Simulation summary

Compound & Symmetry & Functional & Result \\
\hline
CaY3 & P-6m2 & r2SCAN+rVV10 & unit cell volume 139.4 Å³; number of atoms in the cell 4; volume per atom 34.85 Å³ \\
Mo$_{2}$Ga & I4/mmm, tetragonal & rVV10 & unit cell volume 95.15 Å³; number of formula units Z 2; volume per atom 15.86 Å³ \\
HfZrCN & R3m & PBE & unit cell volume (hexagonal axes) 148.5 Å³; number of formula units Z 3 \\
Ni$_{2}$TlS$_{2}$ & I4/mmm, tetragonal & SevenNet-l3i5 (machine-learned potential) & unit cell volume 189.9 Å³; number of formula units Z 2; volume per atom 18.99 Å³ \\
β-V$_{2}$O$_{5}$ & - & SCAN+rVV10 & unit cell volume 154.7 Å³; number of atoms in the cell 14 \\
Cd3Hg3S2Te4 & P3m1 & PET-OMat-S (machine-learned potential) & unit cell volume (Z = 1) 398.0 Å³ \\
Sc$_{3}$C$_{2}$Cl & P-3m1, trigonal & SevenNet-0 (machine-learned potential) & unit cell volume 87.78 Å³; number of formula units Z 1 \\
Zr$_{2}$CN & R-3m, rhombohedral & LDA & unit cell volume (hexagonal axes, Z = 3) 145.3 Å³; volume per atom 12.11 Å³ \\
CaZn2Si2 & P4/nmm & PBE & unit cell volume 185.9 Å³; number of formula units Z 2 \\
Rb2Mn5Sb4 & Cmcm & PBE & unit cell volume (44 atoms) 1150 Å³; volume per atom 26.13 Å³ \\
ZrVP & Pnma, orthorhombic & r2SCAN & unit cell volume (12 atoms) 183.4 Å³; volume per atom 15.28 Å³ \\
CoNi$_{3}$ & R-3m, rhombohedral & PET-OMat-S (machine-learned potential) & unit cell volume (hexagonal axes) 129.3 Å³; number of atoms in the cell 12; volume per atom 10.77 Å³ \\
TaMo & Pm-3m, cubic & PBEsol & unit cell volume 32.53 Å³; number of formula units Z 1 \\
hexagonal MnPtGa & P6$_{3}$/mmc, hexagonal & r2SCAN & unit cell volume 90.64 Å³; number of formula units Z 2 \\
Ni$_{2}$Rh$_{3}$Pt$_{4}$ & C2/m, monoclinic & r2SCAN & unit cell volume 250.7 Å³; number of formula units Z 2 \\
PtTiSi & F-43m, cubic & PET-OMat-S (machine-learned potential) & unit cell volume 199.7 Å³; number of formula units Z 4; volume per atom 16.64 Å³ \\
SnGeSi$_{2}$O$_{8}$ & P1, triclinic & BLYP & unit cell volume 193.0 Å³; number of formula units Z 1 \\
TiAg & P4/nmm, tetragonal & rev-vdW-DF2 & unit cell volume (Z = 2) 67.84 Å³ \\
HfTe4 & P4/mcc & r2SCAN+rVV10 & unit cell volume (Z = 2) 313.0 Å³ \\
K$_{3}$V$_{5}$O$_{10}$ & P1, triclinic & PBE & unit cell volume (Z = 1) 233.1 Å³ \\
CO$_{2}$ & C2/c, monoclinic & PBEsol+D3 & unit cell volume 180.8 Å³; number of atoms in the cell 24; volume per atom 7.533 Å³ \\
Y$_{2}$LuScS$_{6}$ & C2/m, monoclinic & r2SCAN & unit cell volume (20 atoms) 430.0 Å³ \\
GeAs$_{2}$Te$_{4}$ & Pnma, orthorhombic & r2SCAN+rVV10 & unit cell volume 818.2 Å³; number of atoms in the cell 28 \\
Cr & Pm-3n, cubic & MACE-MPA-0 (machine-learned potential) & unit cell volume 94.88 Å³; number of atoms in the cell 8; volume per atom 11.86 Å³ \\